First-principles data

LaAsTe(001)/CaCN₂(01-12) | r2SCAN+rVV10 | W_sep: 0.66 J/m2 | smallest cross-interface atomic separation: 2.59 Å | dipole-induced potential shift at the interface: 0.98 eV
Au(001) on CaO(110) (rock salt structure) | r2SCAN+rVV10 (remark: this method failed a lab check: a work of adhesion's change between two substrates) | W_sep: 1.45 J/m2 | effective work of adhesion min(W_sep, 2γ_metal): 1.45 J/m2 | contact angle: 88 deg
P-421c Pd4Se(001) on I-42d MgGeAs2(001) | r2SCAN+rVV10 (remark: this method failed a lab check: work of separation) | W_sep: 2.85 J/m2
P63/mmc Zr(0001) on R-3m CdCN2(01-12) | r2SCAN+rVV10 (remark: this method failed a lab check: work of separation) | W_sep: 3.14 J/m2
Pna21 MgSiN2(100) on P42/mnm SnO2(100) | r2SCAN+rVV10 | W_sep: 2.63 J/m2 | smallest cross-interface atomic separation: 1.68 Å | dipole-induced potential shift at the interface: -1.84 eV
Y₂Ti₂O₇(110)/BeTe(110) | r2SCAN+rVV10 | W_sep: 0.703 J/m2 | smallest cross-interface atomic separation: 1.56 Å | dipole-induced potential shift at the interface: -1.97 eV
YP(100)/TiO₂(100) (P4₂/mnm) | r2SCAN+rVV10 (remark: this method failed a lab check: work of separation) | W_sep: 0.58 J/m2
GaAs(110)/CdF₂(110) | r2SCAN+rVV10 | W_sep: 1.25 J/m2 | smallest cross-interface atomic separation: 1.93 Å | dipole-induced potential shift at the interface: 0.926 eV